{"formula": "Ac2O3", "sg": "C2/m", "xc": "r²SCAN, harmonic", "high-to-low edge ratio of the lowest-lying vibrational band gap at the r2SCAN level (1 if no gap opens)": 1.02, "r2SCAN-calculated energy of zero-point motion [meV atom⁻¹]": 43.1, "S_vib(298 K, r2SCAN) [J/(mol K)]": 147.0}
{"formula": "SnV2Nb", "sg": "P4/mmm", "xc": "r²SCAN", "ΔE_hull [meV atom⁻¹]": 35, "atomisation energy per atom [eV/atom]": 4.90, "DOS(EF) [per eV per atom]": 0.76, "γ_bare [mJ/(mol K²)]": 7.20, "density ρ [g/cm3]": 7.86, "energy of formation including the spin-orbit interaction [eV/atom]": -0.138}
{"formula": "Li5N", "sg": "C2/c", "xc": "PET-MAD, harmonic, on a structure that the potential relaxed and DFT didn't", "upper-to-lower edge frequency ratio of the lowest phonon band gap (machine-learning potential, 1 if no gap)": 1.03, "zero-point vibrational energy (ZPVE) from a machine-learning interatomic potential [meV atom⁻¹]": 63.9, "vibrational entropy at 298 K from a machine-learning potential [J/(mol K)]": 111.6}
{"formula": "Ir2Ni5W2", "sg": "P-1", "xc": "r²SCAN", "ΔE_hull [meV atom⁻¹]": 116, "atomisation energy per atom [eV/atom]": 6.01, "DOS(EF) [per eV per atom]": 0.80, "γ_bare [mJ/(mol K²)]": 16.92, "density ρ [g/cm3]": 15.4, "energy of formation including the spin-orbit interaction [eV/atom]": -0.074}
{"formula": "Ru2MoHf3", "sg": "P4/mmm", "xc": "r²SCAN", "ΔE_hull [meV atom⁻¹]": 55, "atomisation energy per atom [eV/atom]": 6.78, "DOS(EF) [per eV per atom]": 0.64, "γ_bare [mJ/(mol K²)]": 9.06, "density ρ [g/cm3]": 13.36, "energy of formation including the spin-orbit interaction [eV/atom]": -0.571}
{"formula": "L21 AlCo2Nb", "case": "at 4 GPa", "xc": "PBEsol+DMFT", "Sommerfeld coefficient γ [mJ/(mol K²)]": 24.772}
{"formula": "GaAuHf", "sg": "F-43m", "xc": "r²SCAN", "lowest zone-center optical phonon frequency (negative if imaginary) [cm^-1]": 157.0, "αV/3 (300 K) [×10⁻⁶ K⁻¹]": 7.697, "thermodynamic Grüneisen parameter γth at 300 K": 1.608, "molar heat capacity at constant pressure and 300 K [J/(mol K)]": 72.69, "absolute entropy at 298.15 K [J/(mol K)]": 112.02}
{"formula": "CuNi2", "sg": "P2/m", "xc": "PBEsol+DMFT", "Sommerfeld coefficient γ [mJ/(mol K²)]": 31.89}
{"formula": "LiSbF6", "sg": "R-3", "xc": "r²SCAN, harmonic", "high-to-low edge ratio of the lowest-lying vibrational band gap at the r2SCAN level (1 if no gap opens)": 1.25, "r2SCAN-calculated energy of zero-point motion [meV atom⁻¹]": 58.3, "S_vib(298 K, r2SCAN) [J/(mol K)]": 187.2}
{"formula": "Pd3MgO6", "sg": "Cmmm", "case": "element: Mg", "xc": "harmonic phonons in HSE06 (as a correction to r²SCAN's)", "high-to-low edge ratio of the lowest-lying vibrational band gap with the HSE06 hybrid functional (1 for a gapless spectrum)": 1, "zero-point vibrational energy calculated with HSE06 [meV atom⁻¹]": 77.4, "HSE06 vibrational entropy S_vib at 298 K [J/(mol K)]": 156, "HSE06 harmonic constant-volume heat capacity CV at 298 K [J/(mol K)]": 177, "magnesium phonon band centre (HSE06 hybrid functional) [cm^-1]": 234, "average Mg force constant calculated with the HSE06 hybrid functional [N/m]": 90}
{"formula": "SnLaBa", "sg": "I4/mmm", "xc": "a learned potential, harmonic, on a structure that the potential relaxed and DFT didn't", "upper-to-lower edge frequency ratio of the lowest phonon band gap (machine-learning potential, 1 if no gap)": 1, "zero-point vibrational energy (ZPVE) from a machine-learning interatomic potential [meV atom⁻¹]": 14.2, "vibrational entropy at 298 K from a machine-learning potential [J/(mol K)]": 154.8}
{"formula": "colinowensite (CuBaSi2O6)", "xc": "r²SCAN", "lattice vibrational entropy at 50 K [J/(mol K)]": 20, "lattice vibrational entropy at 100 K [J/(mol K)]": 58, "lattice vibrational entropy at 200 K [J/(mol K)]": 131, "lattice vibrational entropy at 298 K [J/(mol K)]": 192, "lattice vibrational entropy at 600 K [J/(mol K)]": 330, "lattice vibrational entropy at 1000 K [J/(mol K)]": 448}
{"formula": "MnB", "sg": "Cmcm", "case": "+1% biaxial strain in the (001) plane", "xc": "PBEsol+DMFT", "Sommerfeld coefficient γ [mJ/(mol K²)]": 20.06, "measured": "unstrained MnB (Pnma): Sommerfeld coefficient 5.48 mJ/(mol K²)"}
{"formula": "alpha-CoI2", "xc": "r²SCAN+U+rVV10", "lattice vibrational entropy at 50 K [J/(mol K)]": 25.2, "lattice vibrational entropy at 100 K [J/(mol K)]": 61.2, "lattice vibrational entropy at 200 K [J/(mol K)]": 107.7, "lattice vibrational entropy at 298 K [J/(mol K)]": 136.5, "lattice vibrational entropy at 600 K [J/(mol K)]": 188.4, "lattice vibrational entropy at 1000 K [J/(mol K)]": 226.5, "measured": "standard entropy 153 J/(mol K) (298 K)"}
{"formula": "Ga6HfY", "sg": "P4/mmm", "xc": "r²SCAN", "ΔE_hull [meV atom⁻¹]": 41, "atomisation energy per atom [eV/atom]": 3.90, "DOS(EF) [per eV per atom]": 0.26, "γ_bare [mJ/(mol K²)]": 4.88, "density ρ [g/cm3]": 7.95, "energy of formation including the spin-orbit interaction [eV/atom]": -0.458}
{"formula": "Tm2OsB6", "sg": "Pbam", "xc": "r²SCAN", "remark": "4f levels left out", "ΔE_hull [meV atom⁻¹]": 0.0, "DOS(EF) [per eV per atom]": 0.07, "γ_bare [mJ/(mol K²)]": 1.44, "density ρ [g/cm3]": 10.57, "energy of formation including the spin-orbit interaction [eV/atom]": -0.785}
{"formula": "Co3IrY2", "sg": "R-3m", "xc": "PBEsol+DMFT", "Sommerfeld coefficient γ [mJ/(mol K²)]": 29.646}
{"formula": "LuAlO3", "sg": "P21/m", "xc": "PET-OMAD-S (machine-learned potential)", "lowest zone-center optical phonon frequency (negative if imaginary) [cm^-1]": 66.36, "αV/3 (300 K) [×10⁻⁶ K⁻¹]": 4.308, "thermodynamic Grüneisen parameter γth at 300 K": 0.612, "molar heat capacity at constant pressure and 300 K [J/(mol K)]": 94.70, "absolute entropy at 298.15 K [J/(mol K)]": 100.65}
{"formula": "InSr2Ge", "sg": "Amm2", "xc": "r²SCAN", "ΔE_hull [meV atom⁻¹]": 3, "atomisation energy per atom [eV/atom]": 3.12, "DOS(EF) [per eV per atom]": 0.28, "γ_bare [mJ/(mol K²)]": 2.64, "density ρ [g/cm3]": 4.64}
{"formula": "Ti2VC2", "sg": "Cmcm", "xc": "r²SCAN", "ΔE_hull [meV atom⁻¹]": 115, "atomisation energy per atom [eV/atom]": 6.58, "DOS(EF) [per eV per atom]": 0.51, "γ_bare [mJ/(mol K²)]": 6.05, "density ρ [g/cm3]": 5.28}
{"formula": "Cu6Ba4F19", "sg": "I23", "xc": "r²SCAN+U", "ΔE_hull [meV atom⁻¹]": 25, "DOS(EF) [per eV per atom]": 0.24, "γ_bare [mJ/(mol K²)]": 16.5, "density ρ [g/cm3]": 5.15}
{"formula": "ordered Hf0.75Ti0.25O2", "sg": "P-1", "xc": "r²SCAN", "static bulk modulus [GPa]": 182, "bulk modulus at 0 K [GPa]": 175, "bulk modulus at 300 K [GPa]": 160, "isobaric heat capacity at 300 K [J/(mol K)]": 57.0, "gravimetric heat capacity (T = 300 K) [J g⁻¹ K⁻¹]": 0.321}
{"formula": "Bi4Sr10O3", "sg": "I4/mmm", "xc": "r²SCAN+rVV10", "ΔE_hull [meV atom⁻¹]": 78, "atomisation energy per atom [eV/atom]": 3.96, "DOS(EF) [per eV per atom]": 0.37, "γ_bare [mJ/(mol K²)]": 14.8, "density ρ [g/cm3]": 5.94, "energy of formation including the spin-orbit interaction [eV/atom]": -1.693}
{"formula": "Sc3RhGa5", "sg": "Amm2", "xc": "r²SCAN", "ΔE_hull [meV atom⁻¹]": 63, "atomisation energy per atom [eV/atom]": 4.27, "DOS(EF) [per eV per atom]": 0.35, "γ_bare [mJ/(mol K²)]": 7.47, "density ρ [g/cm3]": 6.22}
{"formula": "RuRhP", "sg": "Pnma", "xc": "r²SCAN", "ΔE_hull [meV atom⁻¹]": 88, "atomisation energy per atom [eV/atom]": 5.61, "DOS(EF) [per eV per atom]": 0.49, "γ_bare [mJ/(mol K²)]": 3.42, "density ρ [g/cm3]": 9.80}
{"formula": "InRh4As3", "sg": "Imm2", "xc": "r²SCAN, quasi-harmonic to first order, at constant pressure, with the electrons' part, if any", "heat capacity at constant pressure at 300 K (r2SCAN) [J/(mol K)]": 193.6}
{"formula": "FeNi3Al4", "sg": "P4/mmm", "xc": "r²SCAN", "ΔE_hull [meV atom⁻¹]": 26, "atomisation energy per atom [eV/atom]": 4.68, "DOS(EF) [per eV per atom]": 0.41, "γ_bare [mJ/(mol K²)]": 7.76, "density ρ [g/cm3]": 5.89}
{"formula": "UNa2TeO7", "sg": "Ama2", "xc": "r²SCAN", "lattice vibrational entropy at 50 K [J/(mol K)]": 20, "lattice vibrational entropy at 100 K [J/(mol K)]": 69, "lattice vibrational entropy at 200 K [J/(mol K)]": 166, "lattice vibrational entropy at 298 K [J/(mol K)]": 244, "lattice vibrational entropy at 600 K [J/(mol K)]": 410, "lattice vibrational entropy at 1000 K [J/(mol K)]": 543}
{"formula": "NbTa14Zr", "sg": "Cmmm", "xc": "r²SCAN", "ΔE_hull [meV atom⁻¹]": 48, "atomisation energy per atom [eV/atom]": 7.68, "DOS(EF) [per eV per atom]": 1.35, "γ_bare [mJ/(mol K²)]": 51.0, "density ρ [g/cm3]": 15.43, "energy of formation including the spin-orbit interaction [eV/atom]": 0.038}
{"formula": "YMn2PN", "sg": "Cmcm", "xc": "r²SCAN", "ΔE_hull [meV atom⁻¹]": 0.0, "atomisation energy per atom [eV/atom]": 4.87, "DOS(EF) [per eV per atom]": 0.42, "γ_bare [mJ/(mol K²)]": 4.95, "density ρ [g/cm3]": 5.81}
{"formula": "Al2ZnAg", "sg": "R3m", "xc": "r²SCAN", "ΔE_hull [meV atom⁻¹]": 16, "atomisation energy per atom [eV/atom]": 2.89, "DOS(EF) [per eV per atom]": 0.18, "γ_bare [mJ/(mol K²)]": 1.68, "density ρ [g/cm3]": 5.96}
{"formula": "TiP4", "sg": "Cmmm", "xc": "PBEsol+DMFT", "Sommerfeld coefficient γ [mJ/(mol K²)]": 5.520}